DFT results

ZrTi4Co5 (space group P4/mmm, #123) | r2SCAN | net moment per formula unit: 4.66 μB
Li3Pt2 (space group R-3m, #166) | r2SCAN | net moment per formula unit: 0.00 μB
Ga7NbO12 (space group P-1, #2) | r2SCAN | net moment per formula unit: 0.00 μB
LiAgReI6 (space group R3, #146) | rev-vdW-DF2 (remark: another spin order may be lower) | net moment per formula unit: 3.00 μB
LuYSnC (space group P6_3mc, #186) | r2SCAN | net moment per formula unit: 0.00 μB
CsFe2Bi2 (space group I4/mmm, #139) | PBEsol (remark: another spin order may be lower) | net moment per formula unit: 4.50 μB
CuZnVO4(OH) (space group P2_12_12_1, #19) | r2SCAN (remark: the magnetic order is undecided) | net moment per formula unit: 1.00 μB
ScCu4Sn (space group F-43m, #216) | r2SCAN | net moment per formula unit: 0.00 μB
BaMg11 (space group I41/amd) | r2SCAN | net moment per formula unit: 0.00 μB
CrSBr (space group Pmmn, #59) | LDA+U | net moment per formula unit: 3.0 μB
D03 Fe3Ga | r2SCAN | net moment per formula unit: 7.23 μB
NbV2Fe3Ir3Ni3 (space group P-1, #2) | r2SCAN (remark: doubtful; another spin order may be lower) | net moment per formula unit: 5.34 μB
Sc12MgCo6 (space group Im-3) | r2SCAN | net moment per formula unit: 0.34 μB
Y2CdSe4 (space group Cmc2_1, #36) | r²SCAN+rVV10 | net moment per formula unit: 0.00 μB
Fe2Ni (space group Immm) | r2SCAN (remark: doubtful: it relaxed to a cell whose proportions differ from the given one's by over 8%) | net moment per formula unit: 6.50 μB
tetragonal BaO2 | r²SCAN+rVV10 | net moment per formula unit: 0.00 μB
LaCoC2 (space group Cc, #9) | r2SCAN | net moment per formula unit: 0.00 μB
Cs2VO3F (space group Pnma, #62) | r2SCAN | net moment per formula unit: 0.00 μB
PuCo2 (space group Fd-3m, #227) | PBEsol (remark: doubtful) | net moment per formula unit: 3.27 μB
LiVNBr (space group P-6m2, #187) | PBEsol | net moment per formula unit: 0.39 μB
Co2O(PO4) (space group I4_1/amd, #141) | r²SCAN+U | net moment per formula unit: 0.00 μB
Hf2ClF7 (space group Pm, #6) | rev-vdW-DF2 | net moment per formula unit: 0.00 μB
LuZrRh2 (space group Fm-3m) | r2SCAN | net moment per formula unit: 0.00 μB
LiScHf2N4 (space group I-4m2, #119) | r2SCAN | net moment per formula unit: 0.00 μB
Eu2O2(SO4) (space group C2/c) | AM05 | net moment per formula unit: 12.00 μB
infinite-layer SrFeO2 (space group P4/mmm) | r²SCAN+U | net moment per formula unit: 0.00 μB
ZnIn2SiP4 (space group I-42m, #121) | r2SCAN | net moment per formula unit: 0.00 μB
K2LiCuF4 (space group P4/mmm, #123) | r2SCAN | net moment per formula unit: 0.00 μB
CeCoSb2 (space group P4/nmm) | GAM | net moment per formula unit: 1.76 μB
Li2VO(P2O7) (space group P2_1/c, #14) | r²SCAN+U | net moment per formula unit: 0.00 μB
Mn2CoPt2Pd3 (space group Amm2, #38) | r2SCAN (remark: another spin order may be lower) | net moment per formula unit: 11.40 μB
Nb5Cu (space group P4/mmm, #123) | PBEsol | net moment per formula unit: 0.00 μB